DFT results

According to r2SCAN+D4, PHF2 (Cm, #8) has a volume of the unit cell (Z = 2) of 120.1 Å³.
According to r2SCAN+rVV10, BaAgIn4 (Cmcm, #63) has a cell volume (Z = 4) of 641.3 Å³.
At the PBEsol level, Pd3PtPb4 (Pm, #6) shows a cell volume (Z = 1) of 165.3 Å³.
According to r2SCAN+rVV10, scheelite-type strontium molybdate (I4_1/a, #88) has a unit cell volume of 345.4 Å³ and a number of atoms in the cell of 24.